First-principles data

derived from the study of a defect (r2SCAN, against HSE06's band edges), and from the study of self-trapping (r2SCAN, with the carrier's self-interaction removed) predicts that Ca2Ta2O7 in P21 has a cost of replacing a hole by a proton of -1.41 eV.